AgPd2Te2 (C2/m) | r²SCAN | ⟨V_Bader⟩(Ag): 17.6 Å^3 | ⟨V_Bader⟩(Pd): 18.2 Å^3 | ⟨V_Bader⟩(Te): 27.9 Å^3
CuCs2Br5 (#107) | r²SCAN+rVV10 | ⟨V_Bader⟩(Cs): 36.8 Å^3 | ⟨V_Bader⟩(Cu): 12.8 Å^3 | ⟨V_Bader⟩(Br): 36.1 Å^3
CuPbKBr5 (#15) | r²SCAN+U+rVV10 | ⟨V_Bader⟩(K): 23.5 Å^3 | ⟨V_Bader⟩(Pb): 24.9 Å^3 | ⟨V_Bader⟩(Cu): 15.1 Å^3 | ⟨V_Bader⟩(Br): 41.1 Å^3
OsPbTl2O6 (#148) | r²SCAN | ⟨V_Bader⟩(Tl): 23.5 Å^3 | ⟨V_Bader⟩(Pb): 20.2 Å^3 | ⟨V_Bader⟩(Os): 9.0 Å^3 | ⟨V_Bader⟩(O): 13.0 Å^3
Na2AuSb2 (C2/m) | r²SCAN+rVV10 | ⟨V_Bader⟩(Na): 10.0 Å^3 | ⟨V_Bader⟩(Au): 31.2 Å^3 | ⟨V_Bader⟩(Sb): 38.7 Å^3
Y8P3NS4 (#166) | r²SCAN | ⟨V_Bader⟩(Y): 15.0 Å^3 | ⟨V_Bader⟩(P): 28.9 Å^3 | ⟨V_Bader⟩(N): 19.6 Å^3 | ⟨V_Bader⟩(S): 27.7 Å^3
Ca4PuS5 (I4/mmm) | r²SCAN | ⟨V_Bader⟩(Ca): 13.3 Å^3 | ⟨V_Bader⟩(Pu): 21.8 Å^3 | ⟨V_Bader⟩(S): 31.2 Å^3
TaPrO4 (#14) | r²SCAN | ⟨V_Bader⟩(Pr): 16.9 Å^3 | ⟨V_Bader⟩(Ta): 9.1 Å^3 | ⟨V_Bader⟩(O): 13.7 Å^3
AgRbGeF6 (#149) | r²SCAN | ⟨V_Bader⟩(Rb): 27.7 Å^3 | ⟨V_Bader⟩(Ag): 21.9 Å^3 | ⟨V_Bader⟩(Ge): 5.5 Å^3 | ⟨V_Bader⟩(F): 16.1 Å^3
ZnRh6V5 (#71) | r²SCAN | ⟨V_Bader⟩(V): 9.8 Å^3 | ⟨V_Bader⟩(Rh): 17.0 Å^3 | ⟨V_Bader⟩(Zn): 10.6 Å^3
AlGa2Zr2 (#12) | r²SCAN | ⟨V_Bader⟩(Zr): 16.5 Å^3 | ⟨V_Bader⟩(Ga): 22.8 Å^3 | ⟨V_Bader⟩(Al): 12.8 Å^3
Hg3VO2F6 (C2/m) | r²SCAN+U+rVV10 | ⟨V_Bader⟩(Hg): 21.8 Å^3 | ⟨V_Bader⟩(V): 6.4 Å^3 | ⟨V_Bader⟩(O): 13.9 Å^3 | ⟨V_Bader⟩(F): 13.6 Å^3
SrCd3Cl8 (R-3m) | r²SCAN+rVV10 | ⟨V_Bader⟩(Sr): 18.2 Å^3 | ⟨V_Bader⟩(Cd): 16.2 Å^3 | ⟨V_Bader⟩(Cl): 30.6 Å^3
Ir6RhCo (#123) | r²SCAN | ⟨V_Bader⟩(Co): 9.3 Å^3 | ⟨V_Bader⟩(Rh): 12.5 Å^3 | ⟨V_Bader⟩(Ir): 14.8 Å^3
Ag2La3 (#139) | r²SCAN | ⟨V_Bader⟩(La): 29.0 Å^3 | ⟨V_Bader⟩(Ag): 31.5 Å^3
Sn2PdRh3 (#26) | r²SCAN | ⟨V_Bader⟩(Rh): 16.6 Å^3 | ⟨V_Bader⟩(Pd): 16.2 Å^3 | ⟨V_Bader⟩(Sn): 14.9 Å^3